Calculated properties

Calculations on PdNbGe in Pnma, No. 62 with r2SCAN meta-GGA yield a shortest Pd–Ge bond length of 2.45 Å and a shortest Nb–Ge bond length of 2.73 Å.
With r2SCAN meta-GGA, we obtain for NiCoY in Imma, No. 74 a density of 7.46 g cm⁻³.
Calculations on Ti3VAl2C2 in P-3m1 with DFT (PBEsol) yield an elastic stiffness constant C33 of 286.1 GPa, an elastic stiffness constant C44 of 127.8 GPa and a Poisson's ratio (Voigt–Reuss–Hill average) of 0.190.
With HSE06 + SOC, we obtain for holes in TaO2 in I41/a a thermopower at 600 K for a doping level of 1e+18 cm⁻³ of 770 uV/K, a thermopower at 600 K for a doping level of 1e+19 cm⁻³ of 573 uV/K, a thermopower at 600 K for a doping level of 1e+20 cm⁻³ of 375 uV/K and a thermopower at 600 K for a doping level of 1e+21 cm⁻³ of 179 uV/K.
Calculations on ScCdMgN in R3m, No. 160 with DFT (PBEsol) yield a V/N of 17 Å3/atom.
Calculations on ZnBeTe2 in Pmn2_1, No. 31 with vdW-DF2 yield a V/N of 28 Å3/atom.
Calculations on MgMnPdPt in I-4m2 with r2SCAN meta-GGA yield a largest on-site spin moment (sphere-integrated) of 4.14 Bohr magnetons.
With DFT (PBEsol), we obtain for NiCuCl3I in P1, No. 1 (remark: not the ground state) a density of 3.736 g cm⁻³, a mean NN distance of 2.233 Å, a cell length a of 5.485 Å, a b lattice parameter of 5.662 Å, a unit-cell parameter c of 6.264 Å and a mean distance between the nickel site and the 3 closest atoms of 2.172 Å.
With r2SCAN meta-GGA, we obtain for FeCoPd3 in P21/m a shortest Co–Pd bond length of 2.56 Å, a shortest Fe–Co bond length of 2.64 Å and a shortest Fe–Pd bond length of 2.65 Å.
With r2SCAN+rVV10, we obtain for NbHS2 in R3m, No. 160 an electron effective mass for density of states calculations of 2.5 m0, an effective conduction band density of states (300 K) of 9.9e+19 per cm³, a ΔE to next CB of 0.63 eV, an effective mass (holes) of 0.94 m0, a density-of-states mass md* for holes of 3.2 m0 and an effective valence band density of states (300 K) of 1.4e+20 per cm³.
With rev-vdW-DF2, we obtain for CrSeS in P3m1, No. 156 an elastic stiffness constant C12 of 38.55 GPa, an elastic stiffness constant C13 of 26.82 GPa, an elastic stiffness constant C33 of 50.96 GPa, an elastic stiffness constant C44 of 20.62 GPa, a maximum local spin moment of 2.364 Bohr magnetons and a Poisson's ratio (Voigt–Reuss–Hill average) of 0.262.
Calculations on AlGeO3 in P-31m, No. 162 with G0W0 from r2SCAN yield a computed G0W0 band gap of 6.34 eV.
Calculations on Ru3Mo in Pmm2, No. 25 with r2SCAN meta-GGA yield an average on-site harmonic force constant for molybdenum of 196 N/m and an average on-site harmonic force constant for ruthenium of 203 N/m.
With r2SCAN meta-GGA, we obtain for Pt14RhCr in P4/mmm, No. 123 (remark: metallic, and in good metals electrons carry most of the heat) a ratio of bulk modulus to shear modulus of 3.34, a vl of 4.26 km/s, a transverse elastic wave velocity vt of 1.97 km/s, a mean sound speed of 2.22 km/s, a Debye temperature (ΘD) of 267 K and a minimum lattice thermal conductivity of 0.75 W m-1 K-1.
With r2SCAN+rVV10 with HSE06 band edges, we obtain for ErAuSn(110) [F-43m] covered by Sb2Se3(100) [Pnma] (remark: 4f levels left out) a barrier height for holes going from Sb2Se3 to ErAuSn of -1.09 eV and a barrier height for electrons going from ErAuSn to Sb2Se3 of 0.22 eV.
With BEEF-vdW, we obtain for LuMgNO in Pmc2_1, No. 26 (same cell size and shape as MgLaNO) a lowest q = 0 optical phonon frequency ν_opt (minus sign if imaginary) of 80.93 cm-1.
Calculations on ScPtAu2 in P4/mmm with SevenNet-0 (machine-learned potential) yield a V/N of 17 Å3/atom.
Calculations on AcBiCr2O6 in R3 with r2SCAN+U yield a per-atom electron population of the occupied Bi(6s) states of 1.8, a normalized first moment of the occupied Bi 6s projected density of states about the VBM of -8.90 eV, a per-atom electron population of the occupied Bi(6p) states of 1.3, a normalized first moment of the occupied Bi 6p projected density of states about the VBM of -4.07 eV, a per-atom electron population of the occupied Cr(3d) states of 4.1 and a normalized first moment of the occupied Cr 3d projected density of states about the VBM of -2.30 eV.
With r2SCAN meta-GGA, we obtain for TaNb14Ru in P4/mmm a V/N of 18 Å3/atom.
With r2SCAN+rVV10, we obtain for Tl2ZnBr8 in C2/m a formation energy relative to the convex hull of 66 meV atom⁻¹, an atomization energy per atom of 2.29 eV per atom, a density of 5.23 g cm⁻³ and a formation energy with SOC of -0.622 eV per atom.
Calculations on V5S8 in P6_3/mmc, No. 194 with r2SCAN meta-GGA (remark: the magnetic order is undecided) yield a net spin moment of 0.2 μB per atom.
With r2SCAN meta-GGA, we obtain for BeWB in P-62m, No. 189 a density of 11.90 g cm⁻³, a decomposition energy (negative if stable) of 49 meV atom⁻¹, an atomization energy per atom of 6.28 eV per atom and an electronic density of states at the Fermi level N(EF) of 0.33 per eV per atom.
Calculations on RhTa3S6 in P6322 with r2SCAN meta-GGA yield a shear modulus G of 76.0 GPa, a Young modulus of 185 GPa, a Poisson coefficient of 0.22, a density of 8.03 g cm⁻³, a modulus of hydrostatic compression of 108 GPa and a universal anisotropy index (5G_V/GR + KV/KR − 6) of 0.10.
Calculations on MgPtCuGa in F-43m with PET-OMAD-S (machine-learned potential) yield a V/N of 14 Å3/atom.